Simulation summary

Task: estimate the r2SCAN+rVV10 result for C2H3O3PPb (R-3).
Answer: average Bader volume of Pb 24.4 Å³, average Bader volume of H 7.2 Å³, average Bader volume of C 14.9 Å³, average Bader volume of P 3.4 Å³ and average Bader volume of O 15.8 Å³

Task: estimate the r2SCAN shifted to the HSE06 gap result for orthorhombic calcium hydride.
Answer: optical absorption edge at 1 μm⁻¹ (direct transitions only) 4.87 eV, theoretical absorption onset energy minus bandgap 0.82 eV, optical absorption edge at 10 μm⁻¹ (direct transitions only) 4.90 eV, direct absorption coefficient at 589 nm 0.00 per μm and ideal solar cell efficiency η (thickness L = 0.5 μm, direct absorption) 0.0 %

Q: What does HSE06 + SOC give for Cd0.9375Mg0.0625Se/ZnTe on ZnTe(001)?
A: The conduction band discontinuity ΔEc (positive if higher in ZnTe) is 1.316 eV, the valence band discontinuity ΔEv (positive if higher in Cd0.9375Mg0.0625Se) is -0.826 eV, the theoretical band gap Eg of Cd0.9375Mg0.0625Se is 1.499 eV and the theoretical band gap Eg of ZnTe is 1.989 eV.

Q: What does DFT (PBEsol) give for NbTi2Si (P42/n)?
A: The density is 5.60 g/cm^3, the formation energy ΔEcp relative to the most competing phases is 38 meV/atom and the total density of states (TDOS) at EF is 0.94 per eV per atom.

Task: estimate the r2SCAN meta-GGA result for In3Au3Pd2 (P-62m).
Answer: shear modulus 35.8 GPa, E-modulus 97.5 GPa, Poisson ratio (ν) 0.36, density 12.9 g/cm^3, K 115 GPa and universal anisotropy 0.30

Task: estimate the r2SCAN+rVV10 result for MoZrS2Te2 (P-6m2).
Answer: minimum optical phonon frequency ω_min at the Γ point (imaginary modes negative) 25.31 cm⁻¹

Task: estimate the r2SCAN meta-GGA result for Ag3CuMg4Sb4 (I-4c2).
Answer: density 6.19 g/cm^3, formation energy ΔEcp relative to the most competing phases 40 meV/atom and cohesive energy per atom 2.72 eV atom⁻¹

Q: What does r2SCAN meta-GGA give for RhRuHf2 (Pmma)?
A: The formation energy per atom is -0.86 eV atom⁻¹.